| compound | space group | theory | result |
|---|---|---|---|
| NiSn₂Te₂F₂ | P4̄m2, No. 115 | r2SCAN | mean Bader basin volume (Ni) 14.9 Å³; mean Bader basin volume (Sn) 20.6 Å³; mean Bader basin volume (Te) 32.7 Å³; mean Bader basin volume (F) 13.4 Å³ |
| Zr5CoZn4 | P4/mmm | r2SCAN | mean Bader basin volume (Zr) 16.4 Å³; mean Bader basin volume (Co) 19.1 Å³; mean Bader basin volume (Zn) 19.7 Å³ |
| Tl₅At₃Br₂ | C2/m, No. 12 | r²SCAN+rVV10 | mean Bader basin volume (Tl) 33.5 Å³; mean Bader basin volume (At) 52.6 Å³; mean Bader basin volume (Br) 38.7 Å³ |
| InOF-1 (C₁₆H₈In₂O₁₀) | - | r²SCAN+rVV10 | mean Bader basin volume (In) 11.5 Å³; mean Bader basin volume (H) 5.7 Å³; mean Bader basin volume (C) 9.5 Å³; mean Bader basin volume (O) 16.8 Å³ |
| Sr₂Mg₁₂Pt₇ | P6̄, No. 174 | r2SCAN | mean Bader basin volume (Sr) 19.4 Å³; mean Bader basin volume (Mg) 6.6 Å³; mean Bader basin volume (Pt) 43.1 Å³ |
| ScMgGa₂ | Cmcm, No. 63 | r2SCAN | mean Bader basin volume (Sc) 12.8 Å³; mean Bader basin volume (Mg) 7.1 Å³; mean Bader basin volume (Ga) 28.9 Å³ |
| NH6PO4 | I-42d | r2SCAN | mean Bader basin volume (N) 16.7 Å³; mean Bader basin volume (H) 2.1 Å³; mean Bader basin volume (P) 2.8 Å³; mean Bader basin volume (O) 17.4 Å³ |
| KBiO₃ | Pn3̄, No. 201 | r2SCAN | mean Bader basin volume (K) 20.0 Å³; mean Bader basin volume (Bi) 12.7 Å³; mean Bader basin volume (O) 15.8 Å³ |
| Ti₅AuZn₄ | Pmmm, No. 47 | r2SCAN | mean Bader basin volume (Ti) 12.0 Å³; mean Bader basin volume (Au) 23.4 Å³; mean Bader basin volume (Zn) 18.3 Å³ |
| DyCo₆Ge₆ | P6/mmm, No. 191 | r2SCAN | mean Bader basin volume (Dy) 14.3 Å³; mean Bader basin volume (Co) 11.5 Å³; mean Bader basin volume (Ge) 14.9 Å³ |
| TiIr₂Pd | P4/mmm, No. 123 | r2SCAN | mean Bader basin volume (Ti) 8.6 Å³; mean Bader basin volume (Ir) 17.2 Å³; mean Bader basin volume (Pd) 14.5 Å³ |
| IrP₃O₉ | Cc, No. 9 | r2SCAN | mean Bader basin volume (Ir) 13.6 Å³; mean Bader basin volume (P) 2.9 Å³; mean Bader basin volume (O) 15.2 Å³ |
| V8Pt | I4/mmm | r2SCAN | mean Bader basin volume (V) 12.4 Å³; mean Bader basin volume (Pt) 21.1 Å³ |
| Dion–Jacobson layered perovskite CsLaNb₂O₇ | - | r2SCAN | mean Bader basin volume (Cs) 34.4 Å³; mean Bader basin volume (La) 17.4 Å³; mean Bader basin volume (Nb) 9.3 Å³; mean Bader basin volume (O) 14.7 Å³ |
| Na2PdIrF8 | P-1 | r2SCAN | mean Bader basin volume (Na) 8.3 Å³; mean Bader basin volume (Pd) 18.2 Å³; mean Bader basin volume (Ir) 12.2 Å³; mean Bader basin volume (F) 15.0 Å³ |
| C₁₂H₁₆Cl₂N₄O₅ | P1̄, No. 2 | r²SCAN+rVV10 | mean Bader basin volume (C) 8.6 Å³; mean Bader basin volume (H) 3.6 Å³; mean Bader basin volume (O) 16.9 Å³; mean Bader basin volume (N) 14.5 Å³; mean Bader basin volume (Cl) 33.1 Å³ |